crystal & symmetry & system & method & remark & average of the 5 shortest interatomic distances from the doping site [Å] \\
\hline
Ba3Au8Sn3 & P-1, triclinic & As substitutional on Sn (As_Sn) (5-fold site), 1 in 6 & r²SCAN & doubtful: the result may have an error that comes from the set-up or the analysis & 2.846 \\